HgIF (space group Pmmn) by r²SCAN -> ε_elec from r2SCAN 4.98
Cs4Mo3O10(OH)2 (space group P1) by r²SCAN -> ε_elec from r2SCAN 2.69
inverse perovskite lithium strontium hydride (space group Pm-3m, cubic) by r²SCAN -> ε_elec from r2SCAN 4.28
orthorhombic calcium titanium oxide (Ca3Ti2O7) (space group Cmc2_1, orthorhombic) by r²SCAN -> ε_elec from r2SCAN 4.88
tetragonal Cl3Li5Na2O2 (space group I4/mmm, tetragonal) by r²SCAN -> ε_elec from r2SCAN 2.76
CsCdBr3 (space group Imma) by r²SCAN -> ε_elec from r2SCAN 3.76
tetragonal copper gallium bromide (CuGaBr4) (space group P-42c, tetragonal) by r²SCAN -> ε_elec from r2SCAN 3.89
SrZn2P2 (space group P-3m1) by r²SCAN -> ε_elec from r2SCAN 9.52
Fe2P-type barium dichloride by r²SCAN -> ε_elec from r2SCAN 3.08
cubic cesium sodium gallium iodide (Cs2NaGaI6) (space group Fm-3m, cubic) by r²SCAN -> ε_elec from r2SCAN 4.15
monoclinic hafnium titanium oxide (Hf2TiO6) (space group P2_1/c, monoclinic) by r²SCAN -> ε_elec from r2SCAN 5.14
monoclinic Br2Cl2Cu3Rb (space group C2, monoclinic) by r²SCAN -> ε_elec from r2SCAN 3.64
triclinic O2S3Sb2Sr2 (space group P-1, triclinic) by r²SCAN -> ε_elec from r2SCAN 6.57
orthorhombic potassium vanadium fluoride (K2VF7) (space group Cmme, orthorhombic) by r²SCAN -> ε_elec from r2SCAN 2.27
rhombohedral calcium magnesium tin oxide (CaMgSn2O6) (space group R3, rhombohedral) by r²SCAN -> ε_elec from r2SCAN 3.62
alpha-hafnium nitride iodide by r²SCAN -> ε_elec from r2SCAN 5.68
trigonal strontium cadmium iodide (SrCd2I6) (space group P-31m, trigonal) by r²SCAN -> ε_elec from r2SCAN 4.19
RaBiO2Br (space group Cmcm) by r²SCAN -> ε_elec from r2SCAN 4.06
monoclinic Al2CaO6Si (space group C2, monoclinic) by r²SCAN -> ε_elec from r2SCAN 2.98
SnWO4 (space group Cc) by r²SCAN -> ε_elec from r2SCAN 5.96
chalcopyrite CGSe by r²SCAN -> ε_elec from r2SCAN 9.44; vs measured: electronic permittivity 7.3 (298 K, from refractive index squared)
tetragonal Br4LaNa3O (space group P4/nmm, tetragonal) by r²SCAN -> ε_elec from r2SCAN 3.12
scheelite-type thorium orthogermanate by r²SCAN -> ε_elec from r2SCAN 4.11
RaBaSn2O6 (space group Fm-3m) by r²SCAN -> ε_elec from r2SCAN 4.50